{"compound": "LaNiPt2Al4", "space_group": "R-3m", "method": "r2SCAN", "density of states at the Fermi level [per eV per atom]": 0.56}
{"compound": "scheelite-type barium tungsten oxide", "space_group": "I4_1/a", "method": "HSE06", "cell parameter a [Å]": 5.655, "c [Å]": 12.73, "density ρ [g/cm³]": 6.283, "average nearest-neighbor distance [Å]": 1.940, "experimental value": "a = 5.64, c = 12.7 Å (tetragonal), density 6.4 g/cm³ (tetragonal)"}